DFT results

* Ca3MoN4 [Pmn2_1]: r2SCAN strongest IR peak position 639 cm^-1, highest infrared intensity among the vibrational modes 2288 km/mol, IR intensity summed over all modes 8327 km/mol, highest polar longitudinal optical phonon frequency 861 cm^-1